Simulation summary

We ran r²SCAN on orthorhombic Li4Ba2SrP4 (space group Immm, No. 71) and found that its electron density of states mass is 1.6 m_e, its effective density of conduction states at 300 K is 5.3e+19 per cm³, its distance to the next conduction band is 0.48 eV, its hole mass is 0.49 m_e, its hole density of states mass is 0.76 m_e and its effective density of valence states at 300 K is 1.7e+19 per cm³.
When rhombohedral Li6TlNbO6 (space group R-3m, No. 166) is calculated with r²SCAN, the electron density of states mass is 2.2 m_e, the effective density of conduction states at 300 K is 8.2e+19 per cm³, the distance to the next conduction band is 0.08 eV, the hole mass is 1.7 m_e, the hole density of states mass is 6.8 m_e and the effective density of valence states at 300 K is 4.4e+20 per cm³.
We ran r2SCAN+U on triclinic FeSc2VO6 (space group P1, No. 1) and found that its electron density of states mass is 22 m_e, its effective density of conduction states at 300 K is 2.6e+21 per cm³, its distance to the next conduction band of its spin is 0.03 eV, its hole mass is 13 m_e, its hole density of states mass is 18 m_e and its effective density of valence states at 300 K is 1.9e+21 per cm³.
We ran r2SCAN+rVV10 on trigonal Mo3Te4Se2 (space group P3m1, No. 156) and found that its electron density of states mass is 1.5 m_e, its effective density of conduction states at 300 K is 4.4e+19 per cm³, its distance to the next conduction band is 0.89 eV, its hole mass is 1.3 m_e, its hole density of states mass is 2.1 m_e and its effective density of valence states at 300 K is 7.4e+19 per cm³.
We ran r²SCAN on monoclinic Ca2LuBiO6 (space group P2_1/c, No. 14) and found that its electron density of states mass is 0.73 m_e, its effective density of conduction states at 300 K is 1.6e+19 per cm³, its distance to the next conduction band is 0.09 eV, its hole mass is 3.3 m_e, its hole density of states mass is 5.8 m_e and its effective density of valence states at 300 K is 3.5e+20 per cm³.
When Li2PdRh2O6 (space group C2/m) is calculated with r²SCAN, the electron density of states mass is 3.2 m_e, the effective density of conduction states at 300 K is 1.5e+20 per cm³, the distance to the next conduction band is 0.45 eV, the hole mass is 7.4 m_e, the hole density of states mass is 14 m_e and the effective density of valence states at 300 K is 1.4e+21 per cm³.
We ran r2SCAN+U+rVV10 on triclinic TlFe2AuCl8 (space group P-1, No. 2) and found that its electron density of states mass is 13 m_e, its effective density of conduction states at 300 K is 1.2e+21 per cm³, its distance to the next conduction band of its spin is 0.00 eV, its hole mass is 10 m_e, its hole density of states mass is 6.4 m_e and its effective density of valence states at 300 K is 4.1e+20 per cm³.
When Tb3CuSnS7 (space group P63) is calculated with r²SCAN, the electron density of states mass is 1.5 m_e, the effective density of conduction states at 300 K is 4.6e+19 per cm³, the distance to the next conduction band is 0.30 eV, the hole mass is 1.3 m_e, the hole density of states mass is 1.9 m_e and the effective density of valence states at 300 K is 6.6e+19 per cm³.
When tetragonal calcium molybdate (space group I4_1/amd, No. 141) is calculated with r²SCAN, the electron density of states mass is 1.2 m_e, the effective density of conduction states at 300 K is 3.4e+19 per cm³, the distance to the next conduction band is 0.58 eV, the hole mass is 6.0 m_e, the hole density of states mass is 9.8 m_e and the effective density of valence states at 300 K is 7.7e+20 per cm³.
When orthorhombic Y3InSe6 (space group Cmc2_1, No. 36) is calculated with r2SCAN+rVV10, the electron density of states mass is 2.1 m_e, the effective density of conduction states at 300 K is 7.6e+19 per cm³, the distance to the next conduction band is 0.00 eV, the hole mass is 0.59 m_e, the hole density of states mass is 1.3 m_e and the effective density of valence states at 300 K is 3.8e+19 per cm³.
We ran r²SCAN on rhombohedral Na2LiAlH6 (space group R-3, No. 148) and found that its electron density of states mass is 0.82 m_e, its effective density of conduction states at 300 K is 1.9e+19 per cm³, its distance to the next conduction band is 1.39 eV, its hole mass is 0.94 m_e, its hole density of states mass is 2.4 m_e and its effective density of valence states at 300 K is 9.6e+19 per cm³.
We ran r2SCAN+rVV10 on C13H13OP (space group Pc) and found that its electron density of states mass is 4.7 m_e, its effective density of conduction states at 300 K is 2.6e+20 per cm³, its distance to the next conduction band is 0.00 eV, its hole mass is 8.2 m_e, its hole density of states mass is 9.2 m_e and its effective density of valence states at 300 K is 7e+20 per cm³.
When TiVI6 (space group P-31m) is calculated with r2SCAN+U+rVV10, the electron density of states mass is 2.4 m_e, the effective density of conduction states at 300 K is 9.3e+19 per cm³, the distance to the next conduction band of its spin is 0.11 eV, the hole mass is 2.0 m_e, the hole density of states mass is 7.9 m_e and the effective density of valence states at 300 K is 5.5e+20 per cm³.
We ran r²SCAN on monoclinic Sc4OsCl4 (space group C2/c, No. 15) and found that its electron density of states mass is 5.5 m_e, its effective density of conduction states at 300 K is 3.3e+20 per cm³, its distance to the next conduction band is 0.01 eV, its hole mass is 3.6 m_e, its hole density of states mass is 8.0 m_e and its effective density of valence states at 300 K is 5.7e+20 per cm³.
We ran r2SCAN+U+rVV10 on hexagonal cesium cobalt trichloride (space group P6_3/mmc, No. 194) and found that its electron density of states mass is 17 m_e, its effective density of conduction states at 300 K is 1.8e+21 per cm³, its distance to the next conduction band of its spin is 0.00 eV, its hole mass is 3.2 m_e, its hole density of states mass is 5.5 m_e and its effective density of valence states at 300 K is 3.2e+20 per cm³.
We ran r²SCAN on rhombohedral CsTcF6 (space group R-3m, No. 166) and found that its electron density of states mass is 6.5 m_e, its effective density of conduction states at 300 K is 4.2e+20 per cm³, its distance to the next conduction band of its spin is 4.17 eV, its distance to the conduction bottom of the other spin is 0.93 eV, its hole mass is 24 m_e and its hole density of states mass is 10 m_e.